Simulation summary

When orthorhombic PtMg6 (space group Cmcm) is calculated with DFT (r2SCAN), the single-crystal elastic constant C44 is 43.4 GPa, the single-crystal elastic constant C55 is 22.7 GPa and the single-crystal elastic constant C66 is 33.7 GPa.

We ran hybrid DFT (HSE06) on tetragonal InPt2Mg3 (space group P4/mmm) and found that its minimum optical phonon frequency ω_min at the Γ point (imaginary modes negative) is 56.03 cm⁻¹.

When monoclinic SnLi2I4 (space group C2/m) is calculated with DFT (r2SCAN), the minimum optical phonon frequency ω_min at the Γ point (imaginary modes negative) is 26.93 cm⁻¹, the mean clamped-ion dielectric constant is 4.439 and the directionally averaged long-wavelength refractive index is 2.107.

When A15 AuTi3 is calculated with DFT (r2SCAN), the bulk elastic modulus is 147 GPa.

We ran DFT (r2SCAN) on monoclinic Rh4GeAs3 (space group Pm) and found that its interband contribution to ε_2 at 3 eV is 17 and its interband contribution to ε_2 at 5 eV is 13.

We ran DFT (r2SCAN) on cubic Cr (space group Im-3m) and found that its unscreened intraband plasma energy is 1.98 eV, its lowest plasmon energy ħω_pl is 11.60 eV, its solar energy absorption of an opaque layer is 47 %, its luminous transmittance T_lum for a 10 nm thin film is 19 % and its absorptive part ε_2 of the interband dielectric function averaged from 800 to 2500 nm is 21.

We ran r2SCAN+rVV10 on monoclinic Pu2TlCs3Cl9 (space group C2/m) and found that its mean atomic volume is 36 Å3/atom.

When GaAlBi2 (space group I-42d) is calculated with r2SCAN+rVV10, the G is 25 GPa and the elastic modulus (E) is 64 GPa.